[DFT-PBEsol] HfZrNi4Si4 (Cmmm): volume per atom = 13.3 Å³ per atom
[DFT (r2SCAN)] YAg2Zn2 (C2/m): mean Bader atomic volume of yttrium = 16.0 Å3, mean Bader atomic volume of silver = 21.9 Å3, mean Bader atomic volume of zinc = 16.8 Å3